Simulation summary

In the lab, Na (Im-3m) at ambient pressure shows a Grüneisen parameter of 1.25 (293 K, from expansion) and a standard entropy of 12.2 cal/(mol K) (298 K, heat capacity integration). In the lab, Na (bcc, Im-3m) at ambient pressure shows a heat capacity of 28.4 J/(mol K) (298 K). When body-centered cubic elemental sodium (Na) (at 4 GPa) is calculated with PBEsol, the thermodynamic Grüneisen parameter γth at 300 K is 0.961, the heat capacity at 300 K under constant pressure is 24.94 J/(mol K) and the S(298.15 K) is 41.55 J/(mol K).

As measured, AlSb (F-43m) at ambient pressure has a Grüneisen parameter of 0.6 (high-temperature value, thermal expansion). As measured, AlSb (zincblende, F-43m) at ambient pressure has a heat capacity of 48.4 J/(mol K) and a standard entropy of 63 J/(mol K) (298 K). When aluminium antimonide (AlSb) [F-43m] (at 4 GPa) is calculated with PBEsol, the thermodynamic Grüneisen parameter γth at 300 K is 0.114, the heat capacity at 300 K under constant pressure is 44.90 J/(mol K) and the S(298.15 K) is 65.78 J/(mol K).

When HgTe (F-43m) is measured, the Grüneisen parameter is -1.2 (zincblende, low-temperature limit, from thermal expansion), the heat capacity is 13.097 cal/(mol K) (298 K) and the standard entropy is 25.5 cal/(mol K) (298 K). We ran PBEsol on mercury(II) telluride (HgTe) [F-43m] and found that its thermodynamic Grüneisen parameter γth at 300 K is 0.610, its heat capacity at 300 K under constant pressure is 49.16 J/(mol K) and its S(298.15 K) is 106.22 J/(mol K).

When Li3AgBr4 [Pm-3m] is calculated with PBEsol (remark: doubtful), the thermodynamic Grüneisen parameter γth at 300 K is 2.111 and the heat capacity at 300 K under constant pressure is 206.00 J/(mol K).